Simulation summary

crystal	symmetry	functional	result
Sc$_4$Pt$_3$Ga	No. 166	r²SCAN	E$_{hull}$ 28 meV per atom; E$_{coh}$ 5.65 eV/atom; electronic DOS g(E$_F$) 0.52 per eV per atom; γ$_{bare}$ 9.84 mJ/(mol K²); density 9.62 g/cm³; spin-orbit-corrected formation energy per atom -1.131 eV/atom
MgCo$_2$In$_5$	No. 84	r²SCAN	E$_{hull}$ 0.0 meV per atom; E$_{coh}$ 2.95 eV/atom; electronic DOS g(E$_F$) 0.12 per eV per atom; γ$_{bare}$ 2.24 mJ/(mol K²); density 7.39 g/cm³
Y$_5$Ni$_2$Se$_2$	No. 64	r²SCAN	E$_{hull}$ 76 meV per atom; E$_{coh}$ 4.91 eV/atom; electronic DOS g(E$_F$) 0.70 per eV per atom; γ$_{bare}$ 14.85 mJ/(mol K²); density 5.77 g/cm³
Y$_2$MnB$_{10}$	No. 55	r²SCAN	E$_{hull}$ 73 meV per atom; E$_{coh}$ 6.16 eV/atom; electronic DOS g(E$_F$) 0.18 per eV per atom; γ$_{bare}$ 5.5 mJ/(mol K²); density 4.36 g/cm³
CsGaSnTe$_3$	No. 63	r2SCAN+rVV10	E$_{hull}$ 30 meV per atom; E$_{coh}$ 3.13 eV/atom; electronic DOS g(E$_F$) 0.06 per eV per atom; γ$_{bare}$ 0.78 mJ/(mol K²); density 5.31 g/cm³; spin-orbit-corrected formation energy per atom -0.653 eV/atom
Mn$_6$CN	No. 148	r²SCAN	E$_{hull}$ 57 meV per atom; E$_{coh}$ 4.15 eV/atom; electronic DOS g(E$_F$) 0.72 per eV per atom; γ$_{bare}$ 13.68 mJ/(mol K²); density 6.21 g/cm³
Ni$_{13}$Al$_2$	No. 2	r²SCAN	E$_{hull}$ 47 meV per atom; E$_{coh}$ 4.69 eV/atom; electronic DOS g(E$_F$) 0.99 per eV per atom; γ$_{bare}$ 35.0 mJ/(mol K²); density 8.39 g/cm³
MnPd$_7$Au$_4$	No. 2	r²SCAN	E$_{hull}$ 6 meV per atom; E$_{coh}$ 4.00 eV/atom; electronic DOS g(E$_F$) 0.48 per eV per atom; γ$_{bare}$ 13.4 mJ/(mol K²); density 13.93 g/cm³; spin-orbit-corrected formation energy per atom -0.204 eV/atom